compound & symmetry & case & functional & remark & highest power factor normalised by the relaxation time at room temperature [×10¹⁰ W/(m K² s)] & highest power factor normalised by the relaxation time at 600 K [×10¹⁰ W/(m K² s)] & highest power factor normalised by the relaxation time at 900 K [×10¹⁰ W/(m K² s)] \\
\hline
zircon-type scandium(III) phosphate & I41/amd & free holes & r2SCAN with spin–orbit coupling & - & 9.4 & 32 & 52 \\
rhombohedral InSbTe2 & R3m & free holes & r2SCAN with spin–orbit coupling & The undoped crystal's own electrons and holes change the coefficient by 10 μV/K or more up to 10²⁰ per cm³ at 300 K, up to 10²⁰ at 600 K and up to 10²⁰ at 900 K, and the second set's often at heavier doping and lower temperature too. Those values hang on the overlap, and on giving electrons and holes the same relaxation time. r2SCAN can close a real gap. HSE06 gives these bands no gap & 11 & 33 & 65 \\